Computed values

1. monoclinic PtAu3In2 [C2/m]: r²SCAN bare intraband plasma frequency ħω_p 5.81 eV, minimum Drude plasma frequency over polarization directions 5.43 eV, energy of the lowest-lying plasmon 10.99 eV, plasmonic figure of merit −ε′/ε″ at 633 nm 1.3, solar absorptance at zero transmittance 24 %, daylight transmission at 10 nm thickness 30 %
2. MgGa4Al [P-6m2]: r²SCAN average Bader volume of Mg 6.9 Å^3, average Bader volume of Ga 21.8 Å^3, average Bader volume of Al 15.5 Å^3
3. orthorhombic ErCuS2 [Pnma]: r²SCAN electronic dielectric constant 7.12, ionic part of the relative permittivity 7.29, refractive index (RI) 2.67, linear birefringence 0.175, reflectance in the transparent region below the gap 0.207, electronic dipole polarizability 12.9 Å³ per formula unit
4. monoclinic Ca6IrAg5 [C2/m], Pd_{Ag} (next to 8 Ca), 1/15 substitution: r²SCAN substitutional energy -0.81 eV
5. cubic Fe2TaGe [Fm-3m]: r²SCAN K0 194 GPa
6. Zr2VCo2Cu [C2/m]: optB88-vdW density of electronic states g(E) within roughly 0.4 eV on either side of the Fermi level 1.126 states/eV per atom, energy of mixing ΔE_mix (reference states: Zr2VCo3 and Zr2VCu3, both in space group R-3m) 23.41 meV per atom
7. rhombohedral GaAlO3 [R32], conduction-band electrons: HSE06 + SOC Seebeck coefficient at 900 K and a carrier concentration of 1e+18 cm⁻³ -497 μV K⁻¹, Seebeck coefficient at 900 K and a carrier concentration of 1e+19 cm⁻³ -301 μV K⁻¹, Seebeck coefficient at 900 K and a carrier concentration of 1e+20 cm⁻³ -127 μV K⁻¹
8. orthorhombic ScNiIr [Imma]: r²SCAN stiffness matrix element C44 96.7 GPa, stiffness matrix element C55 100 GPa, stiffness matrix element C66 59.9 GPa
9. Sr2Ag5Al5 [Amm2]: r²SCAN average Bader volume of Sr 21.0 Å^3, average Bader volume of Ag 28.2 Å^3, average Bader volume of Al 14.2 Å^3
10. monoclinic Mg4HfGeO8 [C2/m]: r²SCAN computed minimum vertical band gap 3.566 eV
11. triclinic Ag2PbPuCl8 [P-1]: r2SCAN+rVV10 VB effective density of states at 300 K 2.2e+20 cm^-3, energy offset ΔE to the next same-spin valence band 0.05 eV, separation of the valence-band edges of the two spin channels 0.01 eV
12. CoPt5Sb [P4/mmm]: r²SCAN Fermi-level density of states 0.46 per eV per atom
13. orthorhombic KAu2PSe4 [I222], external pressure of 1.5 GPa: PBEsol cell volume per atom 25.1 A^3/atom
14. tetragonal HoNi2Ge2 [I4/mmm]: r²SCAN mean Bader charge on holmium atoms 1.66 e, mean Bader charge on nickel atoms -0.35 e, mean Bader charge on germanium atoms -0.48 e
15. hexagonal Sc6RuSb2 [P-62m]: r²SCAN product of resistivity and electron mean free path along the least favourable axis 38.9 ×10⁻¹⁶ Ω m², spin polarisation of the current 19 %
16. Sr2Ir3PdSn4 [P-4m2]: r²SCAN perceptual lightness L* 79, CIELAB a* -1, b* value 10, chroma (C*ab) 10
17. NASICON-type silver titanium phosphate, hole transport: HSE06 + SOC Seebeck coefficient at 900 K and a carrier concentration of 1e+18 cm⁻³ 801 μV K⁻¹, Seebeck coefficient at 900 K and a carrier concentration of 1e+19 cm⁻³ 603 μV K⁻¹, Seebeck coefficient at 900 K and a carrier concentration of 1e+20 cm⁻³ 405 μV K⁻¹, Seebeck coefficient at 900 K and a carrier concentration of 1e+21 cm⁻³ 206 μV K⁻¹
18. cubic Mn3Ga [Fm-3m]: r²SCAN Fermi-level density of states 0.58 per eV per atom
19. monoclinic Lu2AlNbO7 [Cm]: PBEsol (remark: doubtful) CBM effective mass 2.69 m₀
20. trigonal Zr2CuAu3Al2 [P3m1]: r²SCAN absorption cross section per unit volume of a small sphere in water from 400 to 700 nm 12 μm²/μm³, absorption cross section per unit volume of a small sphere in water from 700 to 1350 nm 4.7 μm²/μm³
21. cubic PaN(110) grown on orthorhombic SrH2(011): r2SCAN+rVV10 (remark: this method failed a lab check: work of separation) work of separation 1.26 J/m2
22. monoclinic Ba5SnTa36O96 [C2]: r²SCAN theoretical density 8.11 g/cm^3, energy relative to competing phases 7 meV per atom, energy of cohesion 7.27 eV/atom
23. tetragonal Ir3Si(101) surface [I4/mcm], sites: 1: RPA, on RPBE's structures H2O adsorption energy (RPA) -0.57 eV, NH3 adsorption energy (RPA) -1.13 eV, H2O adsorption energy minus NH3 adsorption energy in the random phase approximation 0.56 eV
24. monoclinic MgAgAl4 [C2/m]: HSE06 lowest Γ-point phonon frequency excluding acoustic modes (imaginary reported as negative) 78.17 cm-1